Simulation summary

GGA-PBEsol predicts that FeCo4 (R-3m) has a cell parameter a of 3.933 Å, a unit-cell parameter c of 12.03 Å, a ρ_calc of 9.018 g/cm^3, a mean nearest-neighbour (NN) spacing of 2.369 Å and a closest atom–atom distance of 2.347 Å.
r²SCAN predicts that PbUO4 (Pbcm) has an energy offset between the first and second valence bands of 0.56 eV.
r²SCAN+rVV10 gives K3Bi3USe8 (R-3m) a principal component of the electric field gradient at the potassium site of -1.25 ×10²¹ V/m², an asymmetry parameter η of the K EFG tensor of 0.23, an absolute value of the nuclear quadrupole coupling constant of potassium of 1.83 MHz, a highest NQR transition frequency for K of 0.922 MHz, a principal component of the electric field gradient at the bismuth site of 7.36 ×10²¹ V/m² and an asymmetry parameter η of the Bi EFG tensor of 0.72.
r²SCAN+U predicts that Ba2Co2ClF7 (P2_1/m) has an average Bader volume per Ba atom of 23.7 Å^3, an average Bader volume per Co atom of 9.3 Å^3, an average Bader volume per Cl atom of 27.5 Å^3 and an average Bader volume per F atom of 13.9 Å^3.